Computed values

IrMn3 (#223) by SevenNet-0 (machine-learned potential) (remark: not the ground state) -> unit-cell volume (8 atoms) 106.0 Å³, volume per atom 13.25 Å³
Cu2NiPd3 (#123) by PBEsol -> unit-cell volume (Z = 1) 77.29 Å³
Cu2NiSr (#166) by r2SCAN -> unit-cell volume (hexagonal axes, 12 atoms) 228.6 Å³
CuRh (#99) by PBEsol -> unit-cell volume (6 atoms) 75.34 Å³